Computed values

When yttrium oxyorthogermanate (space group C2/c) (at T = 600 K) is calculated with r²SCAN, the lattice thermal conductivity is 2.0 W/(m K), the isotopically pure lattice thermal conductivity is 2.0 W/(m K), the lattice thermal conductivity in 100 nm grains is 1.8 W/(m K), the lattice thermal diffusivity is 0.72 mm²/s, the isochoric heat capacity is 2.71 MJ/(m³ K) and the heat capacity weighted anharmonic linewidth percent of frequency is 4.8.
We ran r²SCAN on hexagonal NiMg$_2$ and found that its absorption of a small sphere in water (400 to 700 nm) is 14 μm²/μm³ and its absorption of a small sphere in water (700 to 1350 nm) is 6.0 μm²/μm³.
When GeSe$_2$O$_6$ (space group P2$_1$/c) ((100) plane strained biaxially by -0.5%) is calculated with PBEsol, the energy relative to the unstrained cell is 0.152 meV/atom and the mean in-plane stress, positive in tension is -0.340 GPa.
When xenotime ytterbium(III) phosphate (at T = 600 K) is calculated with r²SCAN, the median free path (heat carriers) is 28 nm, the median speed (heat carriers) is 3.3 km/s and the median lifetime (heat carriers) is 8.3 ps.
When Rh$_3$Nb (space group Pm-3m) ((110) plane strained biaxially by -3%) is calculated with PET-OMat-S (machine-learned potential), the lowest optical phonon at the zone centre (negative if imaginary) is 134.6 cm⁻¹.
When K2CaCeTe4 (space group P2/m) is calculated with r2SCAN+rVV10, the theoretical least direct gap with spin-orbit coupling is 0.49 eV.
When FeLa$_2$Si$_3$ (space group Fmmm) is calculated with r²SCAN, the nearest neighbours (Fe–Si) is 2.33 Å and the nearest neighbours (La–Si) is 3.23 Å.
When Gd$_2$FrF$_7$ (space group Cmmm) is calculated with HSE06, the theoretical least direct gap is 8.40 eV and the theoretical band gap with spin-orbit coupling is 8.07 eV.
We ran r²SCAN on Al$_2$ZnFe$_5$ (space group I4/mmm) and found that its plasma frequency is 4.78 eV, its rms Fermi velocity is 3.55 ×10⁵ m/s, its resistivity times mean free path is 10.2 ×10⁻¹⁶ Ω m², its lowest plasma frequency is 4.75 eV, its highest plasma frequency is 4.79 eV and its resistivity times mean free path along best axis is 9.08 ×10⁻¹⁶ Ω m².
When C$_{13}$H$_8$Co$_2$MoO$_7$ (space group P-1) is calculated with r2SCAN+rVV10, the electrons per atom (filled shells, Co 3d) is 7.7, the band centre from the valence band top (filled shells, Co 3d) is -2.02 eV, the electrons per atom (filled shells, Mo 4d) is 4.8, the band centre from the valence band top (filled shells, Mo 4d) is -1.72 eV, the electrons per atom (filled shells, H 1s) is 0.6 and the band centre from the valence band top (filled shells, H 1s) is -6.10 eV.
We ran HSEsol on MgCd4Te5 (space group I-4m2) and found that its theoretical band gap is 1.8 eV.
When BaGa2Br6 (space group R3) is calculated with r2SCAN+rVV10, the electrons per atom (filled shells, Ba 5p) is 6.0, the band centre from the valence band top (filled shells, Ba 5p) is -12.18 eV, the electrons per atom (filled shells, Ga 4s) is 1.1, the band centre from the valence band top (filled shells, Ga 4s) is -6.26 eV, the electrons per atom (filled shells, Ga 4p) is 1.7 and the electrons per atom (filled shells, Br 4p) is 5.4.